With r2SCAN, we obtain for TaWMo₂ (Cmm2) an average DOS within approximately ±0.2 eV of the Fermi level of 0.412 states/eV per atom, an average vF of 7.237 10⁵ m/s, an arithmetic mean of the Voigt and Reuss shear moduli of 117.5 GPa, a Hill-averaged Young's modulus of 307.1 GPa, a free-carrier plasma energy averaged over all directions of 6.796 eV and a ⟨ρλ⟩ (orientational average) of 9.454 10⁻¹⁶ Ω m².

Calculations on NiCuAl₂ (P4/mmm) with PBEsol yield an average DOS within approximately ±0.2 eV of the Fermi level of 0.223 states/eV per atom, an average vF of 9.326 10⁵ m/s, an arithmetic mean of the Voigt and Reuss shear moduli of 69.40 GPa, a Hill-averaged Young's modulus of 180.7 GPa, a c11 of 200.2 GPa and a c12 of 128.1 GPa.

With r2SCAN+rVV10, we obtain for CsCl-type YTl (Pm-3m) an average DOS within approximately ±0.2 eV of the Fermi level of 0.643 states/eV per atom and an average vF of 4.359 10⁵ m/s.

Calculations on NbIr₃ (Pm3̄m) with r2SCAN yield an average DOS within approximately ±0.2 eV of the Fermi level of 0.341 states/eV per atom and an average vF of 6.649 10⁵ m/s.

With PBE+D3(BJ), we obtain for a 2D sheet of InGaO₂ (two layers, turned 180°, O over In) (remark: doubtful) an average DOS within approximately ±0.2 eV of the Fermi level of 0.109 states/eV per atom.

Calculations on Ba₂N (R3̄m) (+3% biaxial strain in the (0001) plane) with optB88-vdW yield an average DOS within approximately ±0.2 eV of the Fermi level of 0.537 states/eV per atom, an average vF of 3.097 10⁵ m/s and a mean in-plane stress σ∥ (positive = tensile) of 2.030 GPa.

With r2SCAN, we obtain for alpha-Pt₂Si (+2.25% shear strain between [100] and [001]) an average DOS within approximately ±0.2 eV of the Fermi level of 0.236 states/eV per atom, an average vF of 11.11 10⁵ m/s, a free-carrier plasma energy averaged over all directions of 7.396 eV, a ⟨ρλ⟩ (orientational average) of 10.89 10⁻¹⁶ Ω m², a strain energy per atom of 1.639 meV atom⁻¹ and a shear component of the stress tensor of 1.464 GPa.

Calculations on TiTa₂C₃ (P3̄m1) with PBEsol yield an average DOS within approximately ±0.2 eV of the Fermi level of 0.301 states/eV per atom, a free-carrier plasma energy averaged over all directions of 6.663 eV, a basal-plane Drude plasma energy ħω_p of 6.609 eV, a Drude plasma energy ħω_p along the c axis of 6.770 eV, a ⟨ρλ⟩ (orientational average) of 8.747 10⁻¹⁶ Ω m² and a basal-plane resistivity scaling figure of merit (ρ0λ) of 8.853 10⁻¹⁶ Ω m².

With PBEsol, we obtain for AlB2-type HfB2 (P6/mmm) an average DOS within approximately ±0.2 eV of the Fermi level of 0.098 states/eV per atom, an arithmetic mean of the Voigt and Reuss shear moduli of 257.5 GPa, a Hill-averaged Young's modulus of 584.0 GPa, a c11 of 626.8 GPa, a c12 of 67.28 GPa and a c13 of 133.6 GPa. In experiments on HfB2 (P6/mmm), the shear modulus is 223 GPa (ceramic) and the Young's modulus is 480 GPa (hexagonal).

With LDA, we obtain for VPd₂ (Immm) (on the lattice of TaPd2) an average DOS within approximately ±0.2 eV of the Fermi level of 0.961 states/eV per atom and an average vF of 3.463 10⁵ m/s.

Calculations on LaAg₃B₂ (P6/mmm) (on the lattice of LaRh3B2) with r2SCAN yield an average DOS within approximately ±0.2 eV of the Fermi level of 0.452 states/eV per atom.

Calculations on L12 TaCo3 (Pm-3m) (+1% uniaxial strain along [001]) with PBE yield an average DOS within approximately ±0.2 eV of the Fermi level of 1.003 states/eV per atom, an average vF of 2.432 10⁵ m/s, a strain energy per atom of 0.969 meV atom⁻¹ and a uniaxial stress (+ tensile, − compressive) of 2.532 GPa.

Calculations on hcp Pd (P63/mmc) with PBEsol yield an average DOS within approximately ±0.2 eV of the Fermi level of 2.307 states/eV per atom and an average vF of 2.507 10⁵ m/s.

With WC, we obtain for ZrTiWSi6 (P2) an average DOS within approximately ±0.2 eV of the Fermi level of 0.256 states/eV per atom.

Calculations on CoN (F4̄3m) (-3.6% uniaxial strain along [111]) with LDA yield an average DOS within approximately ±0.2 eV of the Fermi level of 0.681 states/eV per atom, an average vF of 5.079 10⁵ m/s, a strain energy per atom of 7.512 meV atom⁻¹ and a uniaxial stress (+ tensile, − compressive) of -7.276 GPa.

With PW91, we obtain for hcp Zn (P63/mmc) (+4.5% biaxial strain in the (11-20) plane) an average DOS within approximately ±0.2 eV of the Fermi level of 0.237 states/eV per atom, an average vF of 12.95 10⁵ m/s, a free-carrier plasma energy averaged over all directions of 9.090 eV and a ⟨ρλ⟩ (orientational average) of 8.823 10⁻¹⁶ Ω m². Experiment gives unstrained Zn (P63/mmc) a plasma energy of 10 eV.

Calculations on Ni3Sc2S2 (R-3m) with r2SCAN yield an average DOS within approximately ±0.2 eV of the Fermi level of 0.420 states/eV per atom.

Calculations on gamma-MoC (P-6m2) (-1.5% uniaxial strain along [11-20]) with PBE yield an average DOS within approximately ±0.2 eV of the Fermi level of 0.212 states/eV per atom, an average vF of 5.596 10⁵ m/s, a free-carrier plasma energy averaged over all directions of 4.157 eV, a ⟨ρλ⟩ (orientational average) of 16.75 10⁻¹⁶ Ω m², a strain energy per atom of 4.219 meV atom⁻¹ and a uniaxial stress (+ tensile, − compressive) of -8.445 GPa.

Calculations on AlGaNAs (Pmm2) with PBEsol yield an average DOS within approximately ±0.2 eV of the Fermi level of 0.164 states/eV per atom, an average vF of 4.597 10⁵ m/s and a ⟨ρλ⟩ (orientational average) of 33.87 10⁻¹⁶ Ω m².

With PBE, we obtain for LaZn₅ (P6/mmm) an average DOS within approximately ±0.2 eV of the Fermi level of 0.396 states/eV per atom.

Calculations on LiGaGe (P6₃mc) with LDA yield an average DOS within approximately ±0.2 eV of the Fermi level of 0.080 states/eV per atom.

With PBE, we obtain for Al (at 10 GPa) an average DOS within approximately ±0.2 eV of the Fermi level of 0.356 states/eV per atom, an average vF of 14.74 10⁵ m/s, an arithmetic mean of the Voigt and Reuss shear moduli of 52.26 GPa, a Hill-averaged Young's modulus of 137.1 GPa, a c11 of 178.5 GPa and a c12 of 92.68 GPa. In the lab, Al (Fm-3m) at ambient pressure shows a shear modulus of 25 GPa (approximate). In the lab, Al (cubic, Fm-3m) at ambient pressure shows a C12 of 61.3 GPa (single crystal, 298 K). In the lab, Al (fcc, Fm-3m) at ambient pressure shows a Young's modulus of 70 GPa and a C11 of 107.3 GPa (single crystal).

Calculations on Ni3Sn (P63/mmc) with r2SCAN (remark: doubtful) yield an average DOS within approximately ±0.2 eV of the Fermi level of 0.578 states/eV per atom.

Calculations on AuCuGe₂ (P3̄m1) with PBEsol yield an average DOS within approximately ±0.2 eV of the Fermi level of 0.331 states/eV per atom, an average vF of 10.18 10⁵ m/s, an arithmetic mean of the Voigt and Reuss shear moduli of 29.65 GPa, a Hill-averaged Young's modulus of 81.49 GPa, a c11 of 134.2 GPa and a c12 of 100.2 GPa.

Calculations on AgAl₃ (Cmmm) with LDA yield an average DOS within approximately ±0.2 eV of the Fermi level of 0.346 states/eV per atom.

With LDA, we obtain for YC2 (P6/mmm) an average DOS within approximately ±0.2 eV of the Fermi level of 0.404 states/eV per atom and an average vF of 6.373 10⁵ m/s.

Calculations on C15 CaNi2 (Fd-3m) with vdW-DF-C09 yield an average DOS within approximately ±0.2 eV of the Fermi level of 0.896 states/eV per atom.

Calculations on SnIn₂ (Fm3̄m) (on the lattice of AuIn2) with LDA (remark: doubtful) yield an average DOS within approximately ±0.2 eV of the Fermi level of 0.193 states/eV per atom and an average vF of 9.245 10⁵ m/s.

Calculations on Hf₂Pd (I4/mmm) (-0.5% biaxial strain in the (001) plane) with r2SCAN yield an average DOS within approximately ±0.2 eV of the Fermi level of 0.602 states/eV per atom, an average vF of 4.843 10⁵ m/s, a free-carrier plasma energy averaged over all directions of 4.774 eV, a basal-plane Drude plasma energy ħω_p of 4.835 eV, a Drude plasma energy ħω_p along the c axis of 4.651 eV and a ⟨ρλ⟩ (orientational average) of 12.06 10⁻¹⁶ Ω m².

Calculations on VTaNbC3 (I4mm) (on the lattice of TiTaNbC3) with PBEsol yield an average DOS within approximately ±0.2 eV of the Fermi level of 0.429 states/eV per atom, a free-carrier plasma energy averaged over all directions of 5.603 eV, a basal-plane Drude plasma energy ħω_p of 6.437 eV, a Drude plasma energy ħω_p along the c axis of 3.366 eV, a ⟨ρλ⟩ (orientational average) of 8.978 10⁻¹⁶ Ω m² and a basal-plane resistivity scaling figure of merit (ρ0λ) of 6.937 10⁻¹⁶ Ω m².

Calculations on AlB2-type NbB₂ (P6/mmm) (+1% uniaxial strain along [11-20]) with r2SCAN yield an average DOS within approximately ±0.2 eV of the Fermi level of 0.332 states/eV per atom, an average vF of 8.399 10⁵ m/s, a free-carrier plasma energy averaged over all directions of 8.514 eV, a ⟨ρλ⟩ (orientational average) of 6.228 10⁻¹⁶ Ω m², a strain energy per atom of 1.488 meV atom⁻¹ and a uniaxial stress (+ tensile, − compressive) of 5.163 GPa.

With LDA, we obtain for Mo₃Ir (Pm3̄n) (on the lattice of Nb3Ir) (remark: doubtful) an average DOS within approximately ±0.2 eV of the Fermi level of 1.244 states/eV per atom.